Computed values

Q: What does r2SCAN meta-GGA give for LaAg3Si2 (space group C2/m)?
A: The energy above hull is 75 meV/atom, the cohesive energy is 3.98 eV/atom, the states at Fermi level is 0.26 per eV per atom, the unenhanced Sommerfeld coefficient is 3.72 mJ/(mol K²) and the density is 7.28 g/cm³.

Task: estimate the r2SCAN meta-GGA result for YRhPdAu (space group Pmmm).
Answer: energy above hull 9 meV/atom, cohesive energy 5.03 eV/atom, states at Fermi level 0.52 per eV per atom, unenhanced Sommerfeld coefficient 4.88 mJ/(mol K²), density 11.81 g/cm³ and formation energy with spin-orbit coupling -0.763 eV/atom